Simulation summary

r2SCAN run on L10 VPt finished: isochoric molar heat capacity at 50 K = 12.6 J/(mol K), isochoric molar heat capacity at 100 K = 30.6 J/(mol K), isochoric molar heat capacity at 200 K = 43.4 J/(mol K), isochoric molar heat capacity at 298 K = 46.8 J/(mol K), isochoric molar heat capacity at 600 K = 49.0 J/(mol K), isochoric molar heat capacity at 1000 K = 49.6 J/(mol K)
r²SCAN+rVV10 run on InSe3 [P1] finished: isochoric molar heat capacity at 50 K = 44.0 J/(mol K), isochoric molar heat capacity at 100 K = 72.8 J/(mol K), isochoric molar heat capacity at 200 K = 91.2 J/(mol K), isochoric molar heat capacity at 298 K = 95.6 J/(mol K), isochoric molar heat capacity at 600 K = 98.8 J/(mol K), isochoric molar heat capacity at 1000 K = 99.2 J/(mol K)
r²SCAN+rVV10 run on MnC10O2N8H8 [P-1] finished: isochoric molar heat capacity at 50 K = 72 J/(mol K), isochoric molar heat capacity at 100 K = 160 J/(mol K), isochoric molar heat capacity at 200 K = 264 J/(mol K), isochoric molar heat capacity at 298 K = 339 J/(mol K), isochoric molar heat capacity at 600 K = 493 J/(mol K), isochoric molar heat capacity at 1000 K = 592 J/(mol K)
PBEsol+DMFT run on Ni5TlP [P4/mmm] finished: Sommerfeld coefficient = 4.970 mJ/(mol K²)
PBEsol+DMFT run on NiSi2P3 [Imm2], +3% uniaxial strain along [001] finished: Sommerfeld coefficient = 3.642 mJ/(mol K²)
r2SCAN run on Mn2NiGaN [P4/mmm] finished: energy above the ground-state hull = 131 meV/atom, energy of cohesion = 4.11 eV atom⁻¹, total DOS at the Fermi energy = 0.33 per eV per atom, band value of the electronic specific heat coefficient = 3.90 mJ/(mol K²), density = 7.17 g/cm^3
r2SCAN run on Li2MgSiO4 [P21/c] finished: isochoric molar heat capacity at 50 K = 8.8 J/(mol K), isochoric molar heat capacity at 100 K = 37.6 J/(mol K), isochoric molar heat capacity at 200 K = 95.2 J/(mol K), isochoric molar heat capacity at 298 K = 132.0 J/(mol K), isochoric molar heat capacity at 600 K = 176.0 J/(mol K), isochoric molar heat capacity at 1000 K = 190.4 J/(mol K)
r2SCAN run on Fe2NiAuN [P4/mmm] finished: energy above the ground-state hull = 5 meV/atom, energy of cohesion = 4.54 eV atom⁻¹, total DOS at the Fermi energy = 0.39 per eV per atom, band value of the electronic specific heat coefficient = 4.55 mJ/(mol K²), density = 10.83 g/cm^3, ΔHf (incl. SOC) = -0.107 eV atom⁻¹
PET-OMAD-S (machine-learned potential) run on CuGaSn [F-43m] finished: minimum optical phonon frequency ω_min at the Γ point (imaginary modes negative) = 130.7 cm⁻¹, orientation-averaged linear thermal expansion coefficient αL(300 K) = 22.15 ppm/°C, Grüneisen parameter at 300 K = 2.259, CP(T = 300 K) = 75.72 J/(mol K), entropy at 298.15 K = 123.48 J/(mol K)
r2SCAN run on CaCuSeF [P4/nmm] finished: vibrational entropy at 50 K = 15.2 J/(mol K), vibrational entropy at 100 K = 46.4 J/(mol K), vibrational entropy at 200 K = 98.4 J/(mol K), vibrational entropy at 298 K = 134.4 J/(mol K), vibrational entropy at 600 K = 201.6 J/(mol K), vibrational entropy at 1000 K = 252.0 J/(mol K)
r²SCAN+rVV10 run on Y4PtTe3 [Cmmm] finished: energy above the ground-state hull = 46 meV/atom, energy of cohesion = 5.39 eV atom⁻¹, total DOS at the Fermi energy = 0.53 per eV per atom, band value of the electronic specific heat coefficient = 10.08 mJ/(mol K²), density = 6.85 g/cm^3, ΔHf (incl. SOC) = -1.506 eV atom⁻¹
r2SCAN run on LaGe [Cmcm] finished: vibrational entropy at 50 K = 11.0 J/(mol K), vibrational entropy at 100 K = 33.0 J/(mol K), vibrational entropy at 200 K = 63.4 J/(mol K), vibrational entropy at 298 K = 82.4 J/(mol K), vibrational entropy at 600 K = 116.8 J/(mol K), vibrational entropy at 1000 K = 142.2 J/(mol K)